1. CaB2C6 (space group P6/mmm), temperature: 300: Boltzmann equation in r²SCAN+rVV10 (remark: without scattering by electrons; metallic, and in good metals electrons carry most of the heat; the lattice part leaves out scattering by electrons, so may be too high) average κ_lat (r2SCAN+vdW, 300 K) 75.7 W/(m·K), smallest eigenvalue of the κL tensor at 300 K (r2SCAN-BTE) 18.94 W/(m·K), κph anisotropy ratio (max/min, 300 K, r2SCAN-BTE) 5.50